r²SCAN shifted to the HSE06 gap predicts that FrNH2 (P21/m) has a calculated onset above band gap of 0.32 eV, an onset of direct absorption at 10 per μm of 4.77 eV, a direct absorption at 589 nm of 0.00 per μm and an efficiency of an ideal solar cell 0.5 μm thick by direct absorption of 4.0 %. SevenNet-0 (machine-learned potential) predicts that Mg3AuAg2 (P4/mmm) has an elastic constant C44 of 30.70 GPa and a Poisson's ratio (Hill average) of 0.410. r2SCAN predicts that Sr2Pd4PtGe3 (P-4m2) has a volume of 19.8 Å³ per atom. r2SCAN predicts that Sr3H5Cl (Cmcm) has a mean electron mass of 1.10 electron masses. SOGGA gives SrCaHf3O8 (Cm) (remark: doubtful: it includes the strain energy of another functional's geometry) an energy of formation of -3.41 eV per atom. r2SCAN gives Hf6CuP2 (P-62m) a unscreened plasma energy of free electrons of 3.33 eV, a least unscreened plasma energy over polarisations of 2.37 eV, a lowest plasmon of 18.75 eV, a sunlight absorbed by an opaque piece of 46 %, a daylight through a 10 nm film of 23 % and a width of hyperbolic range of 0.00 eV. PBEsol+DMFT predicts that a neutral Bi vacancy in NaMnBi (P4/nmm) (24-atom cell) has a largest lasting moment of a d shell in the paramagnet of 4.687 μB and a largest instantaneous moment of a d shell of 4.723 μB. r²SCAN+rVV10 gives Rb4Nd3SmSe8 (R-3m) an electron density of states mass of 1.1 m_e, an effective density of conduction states at 300 K of 2.9e+19 per cm³, a distance to the next conduction band of 0.01 eV, a hole mass of 0.74 m_e, a hole density of states mass of 1.5 m_e and an effective density of valence states at 300 K of 4.4e+19 per cm³. OFR2 predicts that TiCo3Pt5 (Imm2) has a density of states within about 0.2 eV of the Fermi level of 0.821 states/eV per atom, a spin polarisation near the Fermi level of -40.56 % and a largest spin moment on one atom of 1.839 μB. G0W0@r²SCAN gives Ba2InSbO6 (Fm-3m) a calculated excess of the least direct gap over the band gap by G0W0, before the exciton of 0.00 eV. r2SCAN predicts that PtAu2ZrO5 (P4mm) has a net moment of 0.00 μB per atom. PBEsol gives TiFe4Ir (F-43m) (+1.2% uniaxial strain along [001]) a net moment of 1.14 μB per atom.